Calculated properties

crystal & symmetry & system & theory & result \\
\hline
Pb2Cu(BO3)2 & P21/c, monoclinic & at 300 K & DFT-r2SCAN & cutoff frequency for 50% of the phonon heat transport in 100 nm grains 39 cm^-1; cutoff frequency for 90% of the phonon heat transport in 100 nm grains 243 cm^-1 \\
La4FeOS6 & Cm, monoclinic & at 600 K & DFT-r2SCAN & cutoff frequency for 50% of the phonon heat transport in 100 nm grains 35 cm^-1; cutoff frequency for 90% of the phonon heat transport in 100 nm grains 160 cm^-1 \\
Li2CoW2O8 & P-1, triclinic & at 600 K & r2SCAN+U & cutoff frequency for 50% of the phonon heat transport in 100 nm grains 74 cm^-1; cutoff frequency for 90% of the phonon heat transport in 100 nm grains 395 cm^-1 \\
Nd2Cu(SO4)2(TeO3)2 & P-1, triclinic & at 300 K & DFT-r2SCAN & cutoff frequency for 50% of the phonon heat transport in 100 nm grains 48 cm^-1 \\
ZnSiP & C2/m & at 300 K & DFT-r2SCAN & cutoff frequency for 50% of the phonon heat transport in 100 nm grains 130 cm^-1; cutoff frequency for 90% of the phonon heat transport in 100 nm grains 278 cm^-1 \\
Ba2NbWN5 & Cmc21, orthorhombic & at 300 K & DFT-r2SCAN & cutoff frequency for 50% of the phonon heat transport in 100 nm grains 73 cm^-1; cutoff frequency for 90% of the phonon heat transport in 100 nm grains 184 cm^-1 \\
Y4C7 & P21/c, monoclinic & at 300 K & DFT-r2SCAN & cutoff frequency for 50% of the phonon heat transport in 100 nm grains 81 cm^-1; cutoff frequency for 90% of the phonon heat transport in 100 nm grains 173 cm^-1 \\
Zn5Te4Se & P3m1 & at 300 K & r2SCAN+rVV10 & cutoff frequency for 50% of the phonon heat transport in 100 nm grains 51 cm^-1; cutoff frequency for 90% of the phonon heat transport in 100 nm grains 95 cm^-1 \\
Ge3O4 & P42/mbc, tetragonal & at 600 K & DFT-r2SCAN & cutoff frequency for 50% of the phonon heat transport in 100 nm grains 61 cm^-1; cutoff frequency for 90% of the phonon heat transport in 100 nm grains 296 cm^-1 \\
Ca2LaRuO6 & Pc, monoclinic & at 600 K & DFT-r2SCAN & cutoff frequency for 50% of the phonon heat transport in 100 nm grains 53 cm^-1; cutoff frequency for 90% of the phonon heat transport in 100 nm grains 289 cm^-1 \\
calcite-type YbBO3 & - & at 600 K & DFT-r2SCAN & cutoff frequency for 50% of the phonon heat transport in 100 nm grains 75 cm^-1; cutoff frequency for 90% of the phonon heat transport in 100 nm grains 221 cm^-1 \\
BaLaCrO4 & I4mm, tetragonal & at 300 K & r2SCAN+U & cutoff frequency for 50% of the phonon heat transport in 100 nm grains 78 cm^-1; cutoff frequency for 90% of the phonon heat transport in 100 nm grains 348 cm^-1 \\